Simulation summary

r2SCAN+rVV10 predicts that Ba3 Pt2 Sb4 [C2/m] has an average Bader charge of Ba of 1.26 e, an average Bader charge of Pt of -1.09 e and an average Bader charge of Sb of -0.40 e.

r2SCAN+rVV10 with HSE06 band edges predicts that the TaSe2–1L HfSe2 interface (remark: this method failed a lab check: a barrier's change between two contacts, against spectra) has a Schottky barrier Φn of 0.781 eV and a Schottky barrier Φp of 0.355 eV.

r2SCAN+rVV10 predicts that Be2 P4 Si1 Sn1 [I-4] has a volume of 18.1 Å³/atom.

r2SCAN predicts that InWO4F [C2/m] has a density of 5.27 g/cm³.

r2SCAN+U gives a (11-1)-oriented Cu2 O2 Pb1 surface [C2/c] a specific surface energy of 0.49 J m-2.

r2SCAN+rVV10 gives Co3IrTe8 [C2/m] (remark: metallic, and in good metals electrons carry most of the heat) a K/μ of 2.17, a speed of sound (longitudinal) of 3.28 km/s, a shear sound velocity of 1.75 km/s, a Debye sound velocity vD of 1.96 km/s, a θD of 205 K and a minimum phonon thermal conductivity of 0.47 W/mK.

r2SCAN gives Li2GaAlSi2O8·2H2O [P21] an E above hull of 8 meV per atom, an E_coh of 5.11 eV per atom and a density of 2.56 g/cm³.

r2SCAN+rVV10 gives Cl2 Ga2 Hg1 S9 Zn6 [Imm2] a theoretical band gap Eg of 1.97 eV.